SnHgCl6 in #148 by B1WC -> unit cell volume (hexagonal axes) 595.9 Å³, number of formula units Z 3
CoLa2CaSrTe2O12 in #146 by r2SCAN+rVV10 -> volume of the conventional unit cell (hexagonal axes) 724.1 Å³, number of formula units Z 3
cubic TaKO3 by HSEsol -> conventional cell volume 62.15 Å³, number of formula units Z 1, volume per atom 12.43 Å³
tetradymite-type Sb2Te2Se in #166 by rev-vdW-DF2 -> unit cell volume (hexagonal axes, 15 atoms) 463.6 Å³, volume per atom 30.91 Å³
Cs2GeBr4 in I4/mmm by HSEsol -> unit-cell volume 527.1 Å³, number of formula units Z 2
AgBiSiTe4 in I-4 by r2SCAN+rVV10 -> volume of the unit cell 427.1 Å³, number of atoms in the cell 14, volume per atom 30.51 Å³
SnTi in #194 by AM05 -> unit-cell volume 85.34 Å³, number of atoms in the cell 4
Zn2SiGeAs4 in Pc by r2SCAN meta-GGA -> cell volume (16 atoms) 352.5 Å³, volume per atom 22.03 Å³
CsSbSe2 in P21/c by r2SCAN meta-GGA -> volume of the unit cell (16 atoms) 590.2 Å³
Zn4YMg in #71 by r2SCAN+SOC -> cell volume V 222.3 Å³, number of atoms in the cell 12
Ni2Ag3Li2F10 in #139 by r2SCAN+U -> volume of the unit cell 816.7 Å³, number of formula units Z 4
Ge5S2Se3 in I4/mmm by HSE06 hybrid DFT -> volume of the unit cell 428.2 Å³, number of atoms in the cell 20
Sc3Pd2Ga4 in P-6 by AM05 -> conventional cell volume (Z = 1) 152.4 Å³
Nb2RbO4 in #38 by r2SCAN meta-GGA -> unit cell volume 563.2 Å³, number of formula units Z 6
NbAu3Se3Te in #160 by DFT-LDA -> unit cell volume (hexagonal axes, Z = 3) 632.8 Å³
GaAl5N6 in #157 by PET-OMat-S (machine-learned potential) -> cell volume 129.8 Å³, number of formula units Z 1
ZrK2O3 in #62 by r2SCAN meta-GGA -> unit cell volume (24 atoms) 427.4 Å³
Mo7CrBr16Cl8 in #8 by r2SCAN+U+rVV10 -> conventional cell volume 1814 Å³, number of formula units Z 2, volume per atom 28.34 Å³
In11Se16 in #115 by r2SCAN meta-GGA -> unit-cell volume (Z = 1) 744.7 Å³
half-Heusler NiTiSi by PET-OMat-S (machine-learned potential) -> volume of the unit cell (Z = 4) 173.4 Å³
RbCsO2 in #59 by PBE+D3 -> cell volume V 585.6 Å³, number of atoms in the cell 24
LiSbSe2 in #166 by r2SCAN+rVV10 -> conventional cell volume (hexagonal axes, 12 atoms) 273.6 Å³
Al2Ru in #139 by DFT (PBEsol) -> volume of the unit cell 82.06 Å³, number of formula units Z 2
2H-WS2 by PET-OMAD-S+D3(BJ) (machine-learned potential) -> cell volume V (Z = 2) 99.16 Å³
MnCrV6 in #65 by PET-OMat-S (machine-learned potential) -> volume of the conventional unit cell 204.0 Å³, number of formula units Z 2
Ga2SnTe in I-42d by vdW-DF2 -> unit cell volume (16 atoms) 558.8 Å³, volume per atom 34.93 Å³
NiScB4 in #55 by r2SCAN meta-GGA -> unit cell volume 418.6 Å³, number of formula units Z 8
HfSiO4 in #5 by MACE-MPA-0 (machine-learned potential) -> cell volume V (Z = 4) 465.9 Å³
NiLuC2 in #38 by r2SCAN meta-GGA -> cell volume 91.36 Å³, number of atoms in the cell 8
SnIn3RhBa in #51 by r2SCAN meta-GGA -> volume of the unit cell 312.6 Å³, number of formula units Z 2
Pt2KB in #123 by r2SCAN+rVV10 -> volume of the unit cell (Z = 1) 86.64 Å³
GaPt2Zr2 in #15 by PET-OMat-S (machine-learned potential) -> volume of the conventional unit cell 364.1 Å³, number of formula units Z 4